Simulation summary

Q: What does r²SCAN give for MgBe4O5 [P21]?
A: The atomic volume is 8 Å3/atom.

Q: What does r²SCAN give for ThCoP [P63/mmc]?
A: The magnetic moment per atom is 0.0 Bohr magnetons per atom.

Q: What does r²SCAN+rVV10 give for tetragonal PmAgSb2 [P4/nmm]?
A: The atomic volume is 25 Å3/atom.

Q: What does rVV10 give for B2 CoAl (-1% biaxial strain parallel to (001))?
A: The mean density of states in a window of roughly ±0.2 eV centred on E_F is 0.436 states/eV per atom, the average electron speed at the Fermi level is 2.814 10⁵ m/s, the direction-averaged ω_p is 3.962 eV, the Drude ħω_p (ab-plane component) is 3.883 eV, the ω_p ∥ c is 4.114 eV and the (ρλ)_avg over directions is 16.80 10⁻¹⁶ Ω m².

Q: What does r²SCAN give for orthorhombic CaPdH [Cmcm]?
A: The heat of formation is -0.6 eV/atom.

Q: What does r²SCAN give for tetragonal TaNF [I4/m]?
A: The atomic volume is 13 Å3/atom.

Task: estimate the PBEsol result for orthorhombic ZrRhP [Pnma].
Answer: calculated band gap 0.0 eV

Task: estimate the r²SCAN+rVV10 result for trigonal NaBe2As2 [P-3m1].
Answer: atomic volume 17 Å3/atom

Q: What does r²SCAN linear response, mean field give for BaFe2PdO5 [Pmma] (transition: Néel)?
A: The Néel temperature in the mean-field approximation (linear response) is 1271 K.

Task: estimate the HSE06 result for cubic Ta2RhIrSn2 [F-43m].
Answer: calculated band gap 1.6 eV

Q: What does r²SCAN+U give for orthorhombic Ni3CoO4 [Cmmm]?
A: The calculated minimum direct energy gap is 3.28 eV.

Task: estimate the PBEsol result for AlHfCN [R3m].
Answer: mean density of states in a window of roughly ±0.2 eV centred on E_F 0.051 states/eV per atom, Voigt–Reuss–Hill shear modulus 109.9 GPa, polycrystalline Young's modulus (Hill) 284.4 GPa, stiffness matrix element C11 474.7 GPa, stiffness matrix element C12 130.2 GPa and stiffness matrix element C13 96.22 GPa

Task: estimate the r²SCAN result for YB2C2 [Pbam].
Answer: calculated density 4.25 g/cm^3, energy above the convex hull of competing phases 33 meV/atom, energy of cohesion 6.85 eV/atom and Fermi-level density of states 0.19 per eV per atom

Q: What does PBE give for hexagonal FeSb [P6_3/mmc]?
A: The magnetic moment per atom is 0.0 Bohr magnetons per atom.

Q: What does PET-MAD-S 1.6 (machine-learned potential) give for rhombohedral Al4Sb3As [R3m]?
A: The bulk modulus is 54 GPa.

Task: estimate the r²SCAN+rVV10 result for cubic PtIn6Ga2O8 [Fm-3m].
Answer: calculated density 7.65 g/cm^3, energy above the convex hull of competing phases -37 meV/atom and energy of cohesion 4.70 eV/atom